Calculated properties

Ag8Au3Pd [P2/m] / r²SCAN / palladium 4d density of states at the Fermi energy per eV per palladium atom: 0.24 / silver 4d density of states at the Fermi energy per eV per silver atom: 0.040 / gold 5d density of states at the Fermi energy per eV per gold atom: 0.064
Si0.15Sb0.23Se0.54S0.08 glass / r2SCAN+rVV10 (remark: a learned potential made the glass) / mass density (ρ): 4.165 g/cc / modulus of elasticity: 14.583 GPa / mean coordination: 2.567 / avg. bond length: 2.454 Å / formation energy: -0.310 eV atom⁻¹
Cu2CdSiSe2S2 [C2], at 300 K / r²SCAN / cutoff frequency for 50% of the phonon heat transport in 100 nm grains: 38 cm⁻¹ / cutoff frequency for 90% of the phonon heat transport in 100 nm grains: 75 cm⁻¹
FeGaIrRu [F-43m] / r²SCAN (remark: metallic, and in good metals electrons carry most of the heat) / B/G: 2.06 / v_l: 5.62 km/s / transverse sound velocity: 3.05 km/s / mean sound velocity v_m: 3.41 km/s / θ_D: 427 K / minimum lattice thermal conductivity κ_min: 1.2 W/mK
amorphous MgAl2O4, electrons trapped by the film itself / HSE06 (remark: this method missed its lab check; a learned potential made the glass; only 2 of 6 sites gave a value) / std. dev. over sites, vertical level vs. VBM, -1 → -2: 0.13 eV
BaCu2O2 [I41/amd] / MACE-MPA-0 (machine-learned potential) (remark: without LO-TO splitting) / highest Γ-point phonon frequency: 564 cm⁻¹
KAgHfCl6 [P-31c] / r2SCAN+rVV10 / B_0: 18 GPa
V4Rh5Sb5 [I-4] / HSE06 / calculated min. direct gap: 1.42 eV / calculated energy gap including spin-orbit interaction: 1.22 eV / calculated min. direct gap (incl. SOC): 1.40 eV
Ba3In4Sn4 [Immm] / r²SCAN / barium 5p occupation number per atom: 6.0 / band center ε_5p − E_F of occupied Ba states: -14.19 eV / indium 5s occupation number per atom: 1.4 / band center ε_5s − E_F of occupied In states: -5.16 eV / indium 5p occupation number per atom: 2.0 / band center ε_5p − E_F of occupied In states: -3.26 eV
La2NiP2 [P63/mmc] / r²SCAN / band center ε_3p − E_F of occupied P states: -2.63 eV
C2N2VZr3 [R-3m] / GGA-PBEsol (remark: not the ground state; doubtful) / minimum optical phonon frequency ω_min at the Γ point (imaginary modes negative): 131.0 cm⁻¹
B6LiMoNb [R3m] / r²SCAN / cell volume per atom: 8.6 Å³/atom
AuS2Tl [P4/mbm] / HSE06 / calculated VBM–CBM gap: 0.36 eV
Br6CuSbTl [C2] / HSE06 / maximum absolute site-projected moment within Cu spheres: 0.57 Bohr magnetons
CrK2S4Sc [P2/m] / r²SCAN / absolute value of the nuclear quadrupole coupling constant of chromium: 2.53 MHz / frequency of the uppermost Cr NQR line: 1.29 MHz
HgSSn [P21/m] / HSE06 + spin-orbit coupling / intrinsic σ/τ at room temperature: 17 ×10¹⁸ per Ω m s / intrinsic σ/τ at 600 K: 22 ×10¹⁸ per Ω m s / intrinsic σ/τ at 900 K: 30 ×10¹⁸ per Ω m s